First-principles data

Formula; Space group; Functional; Remark; Result
Rb4Fe10O17; P1; r²SCAN; -; net magnetic moment 10.00 μB/formula unit
TlCr2O4; Fd-3m, No. 227; r²SCAN+U; the magnetic order is undecided; net magnetic moment 0.00 μB per formula unit
Sr2YRuO6; P1; r²SCAN; -; magnetic moment 0.00 μB/formula unit
EuAl2Si2; P-3m1; r²SCAN+rVV10; -; total magnetic moment 6.90 μB/formula unit
CsGa3Ge3Te2; Amm2, No. 38; r²SCAN; -; magnetic moment 0.00 μB per formula unit
Ti3CrRu4; P4/mmm, No. 123; HSE06; other calculations of this phase find no net moment; net moment per formula unit 2.50 μB
Ta4PtC4; I4/m, No. 87; PBEsol; -; magnetic moment 0.00 μB per formula unit
Hf7GaO; P3m1, No. 156; r²SCAN; -; magnetic moment 0.00 μB per formula unit
KH2Cl3; Pmmn, No. 59; r²SCAN+rVV10; -; net moment 0.00 μB/formula unit
CsAuBr4; P2_1/c, No. 14; PBE; -; magnetic moment 0.00 μB/formula unit
GaSiS; R-3m, No. 166; r²SCAN+rVV10; -; magnetic moment 0.00 μB/formula unit
LuPdIn; P-62m, No. 189; r²SCAN; -; magnetic moment 0.00 μB/formula unit
Sb2Se; P-3m1, No. 164; r²SCAN+D4; -; magnetic moment 0.00 μB per formula unit
VHfSSe3; P3m1, No. 156; PBE+D3(BJ); another spin order may be lower; net moment 1.02 μB/formula unit
CsCl-type SiCo; Pm-3m, No. 221; PBEsol; -; net magnetic moment 0.48 μB/formula unit
TiNiCl6; P-31m; HSE06; another spin order may be lower; total magnetic moment per formula unit 2.0 μB
Ni2RhS4; P-1, No. 2; r²SCAN; -; magnetic moment 0.00 μB per formula unit
PbMgOCl2; C2/m, No. 12; r²SCAN; -; total spin moment 0.00 μB/formula unit
Fe5Ni; P4/mmm, No. 123; HISS; not the ground state; total magnetic moment 15.59 μB/formula unit
columbite-type cadmium metavanadate; -; r²SCAN; -; total magnetization 0.00 μB per formula unit
Ba2ScVO6; Fm-3m, No. 225; PBE+U; -; total spin moment 0.00 μB/formula unit
rhodochrosite (manganous carbonate); R-3c, No. 167; optB86b-vdW; in its own antiferromagnetic order; total spin moment per formula unit 0.00 μB
SrNp(PO4)2; Cmce; r²SCAN+U; -; magnetic moment per formula unit 3.0 μB
LaAu3I6; R-3, No. 148; r²SCAN+rVV10; -; magnetic moment per formula unit 0.00 μB